First-principles data

Calculations on Ti8O13 (space group R-3, #148) with r²SCAN+U yield a maximum on-site magnetic moment of 0.63 μ_B, a volume magnetization μ_0M of 0.00 T and an energy change from FM to the most stable non-FM ordering of -7 meV per magnetic atom. Calculations on Sr4SnI4 (space group C2/m, #12) with r²SCAN+rVV10 yield a m_e* of 0.41 m_0. Calculations on the La_Hg defect in BaHgSe2 (space group Pmc21, #26) (2b (0.5 0.14 0.51), allowed μ_i giving the lowest defect E_form) with r²SCAN+rVV10 with HSE06 band edges (remark: further charges may be stable) yield a formation energy (E_F = E_g/2) of 0.93 eV. With HSE06, we obtain for the O_i defect in a-O0.6Sc0.4 (site-to-site average) (remark: this method missed its lab check; a learned potential made the glass; only 1 of 6 sites gave a value) a vertical CTL (0 → +1) vs. VBM of -0.39 eV, an E_c − E_vert(0→+1) of 5.71 eV, a vertical CTL (0 → -1) vs. VBM of 5.76 eV, an E_c − E_vert(0→-1) of -0.25 eV, a vertical CTL (-1 → 0) vs. VBM of 0.00 eV and an E_c − E_vert(-1→0) of 5.59 eV. With r²SCAN+rVV10, we obtain for Li2PbPuCl8 (space group P-1, #2) an abs(m_spin) on Pu (SOC) of 3.66 μ_B and a spin contribution to the total magnetic moment with SOC of 3.85 μB per formula unit. Calculations on L-Mg2NF (300 K) with r2SCAN yield a lattice contribution to the thermal conductivity along a within one grain of size 100 nm of 9.5 W/(m K), a lattice thermal conductivity along the b axis within a single 100 nm grain of 9.5 W/(m K) and a lattice contribution to the thermal conductivity along c within one grain of size 100 nm of 5.7 W/(m K). Calculations on MnAu2Zn3 (space group Cmmm) with r2SCAN yield an enthalpy of formation of -0.21 eV/atom. Calculations on C4H6Cl4N2Te (space group P-1, #2) with r²SCAN+rVV10 yield an effective mass m_n* for electrons 21° away from [01−1] of 1.5 m_0, an effective mass m_n* for electrons 14° away from [1−1−1] of 1.9 m_0 and an electron effective mass along a direction 8° from [100] of 8.5 m_0. With HSE06 with spin–orbit coupling, we obtain for holes in La2O2(SO4) (space group C2/c, #15) a Seebeck coefficient (1e+18 cm⁻³ doping, 600 K) of 818 uV/K, a Seebeck coefficient (1e+19 cm⁻³ doping, 600 K) of 620 uV/K, a Seebeck coefficient (1e+20 cm⁻³ doping, 600 K) of 421 uV/K and a Seebeck coefficient (1e+21 cm⁻³ doping, 600 K) of 221 uV/K. With r²SCAN+rVV10, we obtain for Zn2Sn2Sb3P (space group C2) a zinc phonon band centre of 143 cm⁻¹, a tin phonon band centre of 129 cm⁻¹, an antimony phonon band centre of 124 cm⁻¹ and a phosphorus phonon band centre of 281 cm⁻¹. Calculations on half-Heusler ErAuSn (space group F-43m, #216) (300 K) with r2SCAN yield a median phonon mean free path for heat conduction of 49 nm, a median velocity of the phonons responsible for heat conduction of 1.9 km s⁻¹ and a thermal-conductivity-weighted median phonon lifetime of 25 ps. With PBEsol, we obtain for ordered Hg0.375Cd0.625S0.625Se0.375 (space group P3m1, #156) (at the lattice parameters of Hg3Zn5S5Se3) a frequency of the lowest Γ-point optical mode (negative values denote imaginary frequencies) of -26.31 cm⁻¹. With r²SCAN with HSE06 band edges, we obtain for the N_O defect in CaCrO4 (space group I41/amd, #141) a luminescence band width at room temperature for capture of an electron by the defect with charge 0 of 0.53 eV. With r2SCAN, we obtain for VPd2 (space group Immm, #71) a calculated density of 10.12 g/cm3, a decomposition energy (negative if stable) of -48 meV/atom, an E_coh of 4.60 eV/atom and a DOS at the Fermi level of 0.63 per eV per atom. Calculations on MnCu5Al6 (space group Immm) with r2SCAN yield a Mn-3d N(E_F) per eV per Mn atom of 0.70, a Cu-3d N(E_F) per eV per Cu atom of 0.047 and an Al-3p N(E_F) per eV per Al atom of 0.16. With HSE06+BSE, we obtain for PdPtSe2O6 (space group P-1, #2) a photon energy of the first optically allowed exciton resonance of 2.342 eV.